DFT results

compound  space group  functional  result
Zr2Ti3Si4  P21/c  DFT-r2SCAN  unit cell volume 291.9 Å³; number of atoms in the cell 18
monoclinic FeCuBr2I2  C2  DFT-r2SCAN  cell volume V (12 atoms) 406.3 Å³; volume per atom 33.86 Å³
trigonal CrMoW2N4  P-3m1  SevenNet-0 (machine-learned potential)  cell volume 79.39 Å³; number of formula units Z 1; volume per atom 9.924 Å³
SnPb3C2Ge2  P3m1  DFT-PBE  unit cell volume 202.0 Å³; number of atoms in the cell 8
Y2Sc3GaN6  C2/m  DFT-r2SCAN  cell volume 294.2 Å³; number of atoms in the cell 24
trigonal Os6V2C  P-3m1  DFT-r2SCAN  unit cell volume 115.3 Å³; number of formula units Z 1
trigonal Mo2TlCs3O8  P-3m1  DFT-r2SCAN  unit-cell volume 316.8 Å³; number of formula units Z 1
triclinic CuMoGe24Si32P6  P1  DFT-r2SCAN  cell volume V 1335 Å³; number of formula units Z 1; volume per atom 20.86 Å³
orthorhombic ZnNi2La2  Immm  DFT-r2SCAN  unit cell volume 203.4 Å³; number of formula units Z 2
trigonal W2TaN3  P-3m1  DFT-PBEsol  volume of the unit cell 61.00 Å³; number of atoms in the cell 6
rhombohedral Hf2Lu3N5  R-3m  DFT-r2SCAN  volume of the conventional unit cell (hexagonal axes, Z = 3) 373.5 Å³
tetragonal In3CuNd  I4mm  DFT-PBEsol  conventional cell volume 230.0 Å³; number of atoms in the cell 10
SrLa2Ni  R3m  DFT-r2SCAN  unit cell volume (hexagonal axes, 12 atoms) 455.0 Å³
triclinic V2NbSr3O9  P1  PBE+U  unit cell volume 391.8 Å³; number of atoms in the cell 30
orthorhombic Ga4Ir2YLa  Amm2  DFT-r2SCAN  unit cell volume (16 atoms) 309.6 Å³; volume per atom 19.35 Å³
C16H16N2S4  P-1  rVV10  cell volume 401.5 Å³; number of atoms in the cell 38; volume per atom 10.57 Å³
KVN2  I-42d  DFT-r2SCAN  volume of the unit cell 254.2 Å³; number of atoms in the cell 16; volume per atom 15.89 Å³
MnSn2Se3  P21/m  DFT-r2SCAN  unit cell volume (Z = 2) 337.0 Å³; volume per atom 28.08 Å³
MnWO4  P2/c  DFT-r2SCAN  volume of the unit cell 136.8 Å³; number of formula units Z 2; volume per atom 11.40 Å³
trigonal Ni2AlCo3  P3m1  HISS  volume of the conventional unit cell 74.01 Å³; number of atoms in the cell 6
rhombohedral SbTiO3  R3m  DFT-r2SCAN  unit cell volume (hexagonal axes, Z = 3) 205.4 Å³
orthorhombic CuPdLa2Si4  Amm2  DFT-PBEsol  unit-cell volume 300.9 Å³; number of formula units Z 2; volume per atom 18.80 Å³
tetragonal RhRu4  I4/mmm  WC  unit cell volume (Z = 2) 136.1 Å³
rhombohedral PtLa2Te  R-3m  PET-OMat-S (machine-learned potential)  volume of the conventional unit cell (hexagonal axes, Z = 3) 376.2 Å³; volume per atom 31.35 Å³
K2Pt4SeS5  Cm  DFT-HSE06  unit cell volume (24 atoms) 572.2 Å³; volume per atom 23.84 Å³
orthorhombic Al2CuCo  Imm2  DFT-PBEsol  volume of the conventional unit cell 97.18 Å³; number of formula units Z 2; volume per atom 12.15 Å³
orthorhombic Sn4MoRe3W4  Amm2  DFT-r2SCAN  unit cell volume (24 atoms) 439.4 Å³; volume per atom 18.31 Å³
In2Al2P3Sb  R3m  r2SCAN+SOC  unit-cell volume (hexagonal axes, 24 atoms) 604.7 Å³
trigonal Ga3In4BSb8  P3m1  DFT-r2SCAN  cell volume 487.7 Å³; number of formula units Z 1
rhombohedral ordered In0.5Ga0.5N  R-3m  DFT-PBEsol  unit cell volume (hexagonal axes) 131.8 Å³; number of atoms in the cell 12; volume per atom 10.98 Å³
rhombohedral Sc4Ce3N8  R-3m  DFT-r2SCAN  volume of the conventional unit cell (hexagonal axes, 45 atoms) 630.0 Å³; volume per atom 14.00 Å³
rhombohedral CeLi6K2O6  R-3  DFT-r2SCAN  volume of the unit cell (hexagonal axes, Z = 3) 617.0 Å³